Calculated properties

Q: What does r2SCAN meta-GGA give for Fe2TiSi (iron titanium silicide) (Fm-3m, cubic)?
A: The lattice thermal conductivity in its best direction at 300 K by the Boltzmann equation in r2SCAN is 78.58 W/(m K) and the rise in the lattice thermal conductivity in r2SCAN at 300 K with one isotope of each element is 26.08 %.

Task: estimate the r2SCAN meta-GGA result for intermetallic Ba4Zn5Al (I4mm, tetragonal).
Answer: states at the Fermi level 0.45 per eV per atom

Q: What does r2SCAN+rVV10 give for intermetallic SrCaIrGa (R3m, rhombohedral)?
A: The mean Bader basin volume (Sr) is 30.2 Å³, the mean Bader basin volume (Ca) is 30.0 Å³, the mean Bader basin volume (Ir) is 39.0 Å³ and the mean Bader basin volume (Ga) is 21.4 Å³.

Task: estimate the r2SCAN meta-GGA result for intermetallic Fe6Ni5Cu (Cmmm, orthorhombic).
Answer: magnetic moment 1.72 μB per atom